DFT results

When Sc2Cu in Pnma is calculated with r2SCAN meta-GGA, the Vzz(Cu) is 3.72 ×10²¹ V/m², the asymmetry parameter of the electric field gradient at Cu is 0.98, the abs(CQ) for Cu is 19.8 MHz and the max. NQR freq. (Cu) is 11.4 MHz.
When Si2C3 in C2/m (+2% uniaxial strain along [100]) is calculated with TASK, the orientationally averaged effective hole mass (harmonic average) is 0.391 m₀.
We ran r2SCAN+U on 2H-barium nickel trioxide in P63/mmc and found that its total magnetic moment per atom is 0.00 μB per atom.
When holes in the valence band of CaBi4O9 in P2/c is calculated with HSE06 with spin–orbit coupling, the 300 K Seebeck coefficient when doped to 1e+18 carriers per cubic centimeter is 638 μV K⁻¹, the 300 K Seebeck coefficient when doped to 1e+19 carriers per cubic centimeter is 441 μV K⁻¹, the 300 K Seebeck coefficient when doped to 1e+20 carriers per cubic centimeter is 253 μV K⁻¹ and the 300 K Seebeck coefficient when doped to 1e+21 carriers per cubic centimeter is 96 μV K⁻¹.